{"formula": "GaSiI3", "sg": "P21/m", "xc": "r2SCAN+rVV10", "net magnetic moment μ [μB per atom]": 0.00}
{"formula": "Ba2La3Cu4O11", "sg": "I4mm", "xc": "r2SCAN", "net magnetic moment μ [μB per atom]": 0.01}
{"formula": "TbBiTe3", "sg": "Fddd", "xc": "r2SCAN+rVV10", "remark": "4f moments left out", "net magnetic moment μ [μB per atom]": 0.00}
{"formula": "SnBrF", "sg": "Pnma", "xc": "r2SCAN+rVV10", "net magnetic moment μ [μB per atom]": 0.00}